monoclinic PbGe3SSe3 (Cm) by MACE-MPA-0 (machine-learned potential) → cell volume 396.8 Å³, number of atoms in the cell 16, volume per atom 24.80 Å³